Task: estimate the r²SCAN+U result for Ca2MnAsO6 in P21/m, #11.
Answer: elastic stiffness constant C44 121 GPa, elastic stiffness constant C55 60.2 GPa, elastic stiffness constant C66 91.3 GPa, elastic stiffness constant C15 16.9 GPa, elastic stiffness constant C25 9.8 GPa and elastic stiffness constant C35 26.6 GPa

Task: estimate the r2SCAN result for LaMg11Pd in C2/m.
Answer: elastic stiffness constant C46 0.2 GPa

Task: estimate the r2SCAN result for Sr2TiO(AsO4)2 in Cc.
Answer: elastic stiffness constant C44 51.8 GPa, elastic stiffness constant C55 66.6 GPa, elastic stiffness constant C66 31.7 GPa, elastic stiffness constant C15 -15.8 GPa, elastic stiffness constant C25 4.2 GPa and elastic stiffness constant C35 3.9 GPa

Task: estimate the r²SCAN+rVV10 result for C7H8N4S in P21.
Answer: elastic stiffness constant C11 14.4 GPa, elastic stiffness constant C12 13.5 GPa, elastic stiffness constant C13 8.0 GPa, elastic stiffness constant C22 20.8 GPa, elastic stiffness constant C23 7.9 GPa and elastic stiffness constant C33 19.8 GPa

Q: What does r2SCAN give for SmCr2B6 in Immm, #71?
A: The elastic stiffness constant C11 is 422 GPa, the elastic stiffness constant C12 is 77.7 GPa, the elastic stiffness constant C13 is 74.8 GPa, the elastic stiffness constant C22 is 359 GPa, the elastic stiffness constant C23 is 141 GPa and the elastic stiffness constant C33 is 493 GPa.

Task: estimate the r2SCAN result for SrMg3Pt in P21/m, #11.
Answer: elastic stiffness constant C11 65.6 GPa, elastic stiffness constant C12 16.9 GPa, elastic stiffness constant C13 27.7 GPa, elastic stiffness constant C22 59.7 GPa, elastic stiffness constant C23 28.6 GPa and elastic stiffness constant C33 75.6 GPa

Task: estimate the r²SCAN+U result for Ag2Mn3O8 in C2/m, #12.
Answer: elastic stiffness constant C11 190 GPa, elastic stiffness constant C12 82.2 GPa, elastic stiffness constant C13 101 GPa, elastic stiffness constant C22 260 GPa, elastic stiffness constant C23 94.5 GPa and elastic stiffness constant C33 248 GPa

Task: estimate the r2SCAN result for La6CoIr2Pt in R3, #146.
Answer: elastic stiffness constant C11 69.4 GPa, elastic stiffness constant C12 39.0 GPa, elastic stiffness constant C13 37.6 GPa, elastic stiffness constant C33 70.2 GPa, elastic stiffness constant C44 19.8 GPa and elastic stiffness constant C14 -0.3 GPa

Q: What does r2SCAN give for Zr2Pd9Sb in P4/mmm, #123?
A: The elastic stiffness constant C11 is 257 GPa, the elastic stiffness constant C12 is 137 GPa, the elastic stiffness constant C13 is 135 GPa, the elastic stiffness constant C33 is 246 GPa, the elastic stiffness constant C44 is 79.5 GPa and the elastic stiffness constant C66 is 91.1 GPa.

Task: estimate the r2SCAN result for Ba8Mg2Ag in C2/m.
Answer: elastic stiffness constant C46 0.9 GPa

Task: estimate the r2SCAN result for HfTi2NiIr2Al3 in Amm2.
Answer: elastic stiffness constant C44 86.8 GPa, elastic stiffness constant C55 115 GPa and elastic stiffness constant C66 108 GPa

Task: estimate the r²SCAN+U result for Mn6O5F7 in C2, #5.
Answer: elastic stiffness constant C11 253 GPa, elastic stiffness constant C12 83.7 GPa, elastic stiffness constant C13 155 GPa, elastic stiffness constant C22 167 GPa, elastic stiffness constant C23 54.9 GPa and elastic stiffness constant C33 260 GPa

Q: What does r2SCAN give for divanadium carbide in Pbcn, #60?
A: The elastic stiffness constant C11 is 436 GPa, the elastic stiffness constant C12 is 196 GPa, the elastic stiffness constant C13 is 132 GPa, the elastic stiffness constant C22 is 392 GPa, the elastic stiffness constant C23 is 210 GPa and the elastic stiffness constant C33 is 435 GPa.

Q: What does r2SCAN give for Ba2TaMoN5 in Cmc21, #36?
A: The elastic stiffness constant C11 is 224 GPa, the elastic stiffness constant C12 is 69.2 GPa, the elastic stiffness constant C13 is 40.4 GPa, the elastic stiffness constant C22 is 109 GPa, the elastic stiffness constant C23 is 84.4 GPa and the elastic stiffness constant C33 is 114 GPa.

Q: What does r2SCAN give for Sc2GaGe in P21/m, #11?
A: The elastic stiffness constant C46 is 16.7 GPa.

Task: estimate the r2SCAN result for Y2HfO5 in Cmcm.
Answer: elastic stiffness constant C11 237 GPa, elastic stiffness constant C12 122 GPa, elastic stiffness constant C13 91.2 GPa, elastic stiffness constant C22 269 GPa, elastic stiffness constant C23 92.5 GPa and elastic stiffness constant C33 265 GPa